Formula; Symmetry; Functional; Result
AlBNAs; P-6m2; PET-OMat-S+D3(BJ) (machine-learned potential); cell volume V (4 atoms) 67.35 Å³
Y2S2Se; R-3m; r2SCAN+D3(BJ); "unit cell volume (hexagonal axes) 396.0 Å³; number of atoms in the cell 15"